DFT results

Crystal	Space group	Method	Cs 5p PDOS per atom integrated over occupied states	Occupied Cs 5p band center relative to the valence band maximum [eV]	C 2p PDOS per atom integrated over occupied states	Occupied C 2p band center relative to the valence band maximum [eV]	N 2p PDOS per atom integrated over occupied states	Occupied N 2p band center relative to the valence band maximum [eV]
CsC₂N₂I₃	Pmmn	r2SCAN+rVV10	6.0	-6.76	2.3	-3.75	3.5	-3.33